formula  space group  theory  net moment per formula unit [μB]
Hg2Tl7  C2/m  r²SCAN+rVV10  0.00
Cu4FeGe2S7  C2  r2SCAN  0.00